r2SCAN meta-GGA run on LuAsO4 (space group I41/amd) finished: averaged Lu self-IFC = 237 N/m, averaged As self-IFC = 808 N/m, averaged O self-IFC = 275 N/m
r2SCAN meta-GGA run on Zn3N2 (space group No. 206) finished: averaged Zn self-IFC = 134 N/m, averaged N self-IFC = 183 N/m
r²SCAN+rVV10 run on C18H16MnN5O4 (space group No. 2) finished: averaged Mn self-IFC = 336 N/m, averaged C self-IFC = 794 N/m, averaged O self-IFC = 427 N/m, averaged N self-IFC = 661 N/m, averaged H self-IFC = 231 N/m
r²SCAN+rVV10 run on Cs5As2Br12 (space group No. 166) finished: averaged Cs self-IFC = 25 N/m, averaged As self-IFC = 121 N/m, averaged Br self-IFC = 44 N/m
r2SCAN meta-GGA run on γ-eucryptite (LiAlSiO4) (space group Pc) finished: averaged Li self-IFC = 66 N/m, averaged Al self-IFC = 479 N/m, averaged Si self-IFC = 763 N/m, averaged O self-IFC = 346 N/m
r²SCAN+rVV10 run on Sr4GeTe5 (space group No. 79) finished: averaged Sr self-IFC = 66 N/m, averaged Ge self-IFC = 43 N/m, averaged Te self-IFC = 67 N/m
r²SCAN+rVV10 run on alpha-Bi2O2(SeO3) finished: averaged Bi self-IFC = 200 N/m, averaged Se self-IFC = 529 N/m, averaged O self-IFC = 180 N/m
r²SCAN+rVV10 run on In2PaBr6 (space group P21/c) finished: averaged In self-IFC = 17 N/m, averaged Pa self-IFC = 206 N/m, averaged Br self-IFC = 51 N/m